Simulation summary

Ti2CrWMn2 (P4mm), periodic 1/1 multilayer by PBEsol+DMFT → electronic specific heat coefficient 8.358 mJ/(mol K²)
ScRh2Si (I4/mmm), (100) surface, 6.2 Å slab by PBEsol+DMFT → electronic specific heat coefficient 11.144 mJ/(mol K²)
Zr3PtRh2Zn3 (P-62m), on the lattice of Zr3PtNi2Zn3 by PBEsol+DMFT → electronic specific heat coefficient 15.111 mJ/(mol K²)
Mo3GeSi5 (I4mm), (110) in-plane biaxial strain of -1% by PBEsol+DMFT → electronic specific heat coefficient 1.791 mJ/(mol K²)
SrPd2B2 (Fddd) by PBEsol+DMFT → electronic specific heat coefficient 5.520 mJ/(mol K²)
Hf2NiSi2 (Immm) by PBEsol+DMFT → electronic specific heat coefficient 8.120 mJ/(mol K²)
MoVSeTe3 (C2/m) by PBEsol+DMFT → electronic specific heat coefficient 13.098 mJ/(mol K²)
In2AuCoSb2 (R-3m) by PBEsol+DMFT → electronic specific heat coefficient 7.962 mJ/(mol K²)
Co2Ni3Al2 (C2/m), (100) surface, 3.7 Å film by PBEsol+DMFT → electronic specific heat coefficient 155.89 mJ/(mol K²)
IrNi7 (Fm-3m), uniaxial strain ε = +1.5% along [001] by PBEsol+DMFT → electronic specific heat coefficient 81.76 mJ/(mol K²)
TaMoO5 (Pmma) by PBEsol+DMFT → electronic specific heat coefficient 8.316 mJ/(mol K²)
CoTi2Se4 (C2/m) by PBEsol+DMFT → electronic specific heat coefficient 27.468 mJ/(mol K²)
HfRhPtPd (Pmmm) by PBEsol+DMFT → electronic specific heat coefficient 8.844 mJ/(mol K²)
RuIn2 (P4/mmm) by PBEsol+DMFT → electronic specific heat coefficient 3.432 mJ/(mol K²)
T′-phase lanthanum cuprate (La2CuO4), (100) in-plane biaxial strain of -1.5% by PBEsol+DMFT → electronic specific heat coefficient 2.674 mJ/(mol K²)
Co2NiAl (I-4m2), (100) surface, 3.6 Å film by PBEsol+DMFT → electronic specific heat coefficient 44.68 mJ/(mol K²)